{"formula": "Ca2HgZnS4", "sg": "I-4", "xc": "r2SCAN", "D_calc [g/cm^3]": 3.73, "energy above the convex hull of competing phases [meV per atom]": 199, "atomization energy per atom [eV per atom]": 3.57}
{"formula": "cerium disilicide", "sg": "I4₁/amd", "xc": "r2SCAN", "resistivity × MFP, worst axis [×10⁻¹⁶ Ω m²]": 13.7, "degree of transport spin polarisation [%]": -35}
{"formula": "Bi13O20", "sg": "P23", "xc": "r2SCAN", "enthalpy of formation [eV per atom]": -1.25}
{"formula": "Fe₁₂SiB₅", "sg": "Immm", "xc": "r2SCAN", "orbital-resolved DOS at EF for Fe 3d (eV⁻¹ per Fe atom)": 0.72, "orbital-resolved DOS at EF for Si 3p (eV⁻¹ per Si atom)": 0.24, "orbital-resolved DOS at EF for B 2p (eV⁻¹ per B atom)": 0.18}
{"formula": "YGa₆Al₅", "sg": "Cmmm", "xc": "r2SCAN", "number of electrons in occupied 3p states per Al atom": 1.9, "DOS-weighted average of E − EF over occupied Al 3p states [eV]": -4.58}
{"formula": "P-6m2 WC(10-11) on P-3m1 Sb2Te(0001)", "xc": "r²SCAN+rVV10", "ideal work of separation [J m⁻²]": 1.54, "d_min (film–substrate) [angstrom]": 2.71, "ΔΦ (WC relative to Sb₂Te) [eV]": -0.0670}
{"formula": "Ca2Pd5Al2Sn", "sg": "P4/mbm", "xc": "r2SCAN", "real relative permittivity (n² − k²) at 633 nm": -8.9, "Im(ε) at 633 nm": 13}
{"formula": "Pnma NiSi(111) on C2/m Ni3Sn4(001)", "xc": "r²SCAN+rVV10", "ideal work of separation [J m⁻²]": 2.87, "d_min (film–substrate) [angstrom]": 2.25, "ΔΦ (NiSi relative to Ni₃Sn₄) [eV]": 0.06}
{"formula": "Ag₂TeCl₆", "sg": "R-3", "xc": "LDA", "lowest ω_opt(Γ) (< 0 if imaginary) [1/cm]": 23.60}
{"formula": "Mg₂Ir₁₂P₇", "sg": "P-6", "xc": "r2SCAN", "unscreened free-carrier plasma energy ħω_p [eV]": 1.99, "minimum Drude plasma frequency over polarization directions [eV]": 1.55, "solar absorptance of an opaque sample [%]": 50, "VLT (10 nm film) [%]": 24, "energy width ΔE of the hyperbolic window [eV]": 0.00, "mean imaginary part of the interband dielectric function from 800 to 2500 nm": 27}
{"formula": "Ni(001) on Pd-ended PdCoO2(0001) (delafossite structure)", "xc": "r²SCAN+rVV10", "ideal work of separation [J m⁻²]": 5.12, "metal–substrate work of adhesion Wa (not exceeding 2σ_metal) [J m⁻²]": 5.12, "wetting angle θ [degrees]": 41, "equilibrium interface separation deq [angstrom]": 2.00}
{"formula": "LaY₂Ge₄", "sg": "Immm", "xc": "r2SCAN", "reflectance at a wavelength of 450 nm [%]": 48, "reflectance at a wavelength of 550 nm [%]": 40, "reflectance at a wavelength of 633 nm [%]": 46, "reflectance at a wavelength of 650 nm [%]": 47}
{"formula": "V₁₁RuSi₄", "sg": "I-42m", "xc": "r2SCAN", "shear modulus G [GPa]": 114, "Young's modulus E [GPa]": 291}
{"formula": "Rb₂Pd₃Se₄", "sg": "Fddd", "case": "substitutional arsenic impurity at the selenium site, at the allowed chemical potentials that minimize its formation energy", "xc": "r²SCAN+rVV10 with HSE06 band edges", "formation energy ΔEf with the Fermi level at the center of the bandgap [eV]": 0.90}
{"formula": "P63/mmc WS2(0001) on P-4m2 Si3Ge(112) [diamond structure (110)]", "xc": "r²SCAN+rVV10", "ideal work of separation [J m⁻²]": 0.27, "d_min (film–substrate) [angstrom]": 3.19, "interface dipole barrier [eV]": 0.03}
{"formula": "SrMg₉Ag₂", "sg": "I4₁/amd", "xc": "r2SCAN", "electric field gradient (EFG) Vzz at strontium nuclei [×10²¹ V/m²]": -0.85, "(Vxx − Vyy)/Vzz at the Sr site": 0.00, "unsigned quadrupole coupling constant (QCC) of Sr [MHz]": 6.23, "highest Sr NQR frequency [MHz]": 1.04, "electric field gradient (EFG) Vzz at silver nuclei [×10²¹ V/m²]": 2.50, "(Vxx − Vyy)/Vzz at the Ag site": 0.54}